DFT results

## Ag2FeS3 (Cc)
DFT (r2SCAN) results
unit cell volume (Z = 4): 512.6 Å³
volume per atom: 21.36 Å³

## Cl4Li2Pb (I-42d)
DFT (r2SCAN) results
unit cell volume: 655.8 Å³
number of atoms in the cell: 28
volume per atom: 23.42 Å³

## Ta2PtSn3 (P-4m2)
DFT (r2SCAN) results
unit cell volume (Z = 1): 124.1 Å³

## Ba2BiNbO6 (P4/mmm)
DFT (PBEsol) results
unit cell volume: 156.1 Å³
number of atoms in the cell: 10
volume per atom: 15.61 Å³